PET-OMat-S (machine-learned potential) gives LaZn5P (P4/mmm, tetragonal) a wavenumber of the lowest-lying optical phonon at the Brillouin zone centre (negative if imaginary) of -91.92 cm⁻¹.